DFT results

We ran DFT (r2SCAN) on Sr3(BO3)2 (R-3c, #167) and found that its hole effective mass in the Fröhlich model is 2.9 m₀ and its electron Fröhlich mass is 0.48 m₀.
When LaYV2O8 (I-4m2, #119) is calculated with DFT (r2SCAN), the hole effective mass in the Fröhlich model is 2.8 m₀ and the electron Fröhlich mass is 1.3 m₀.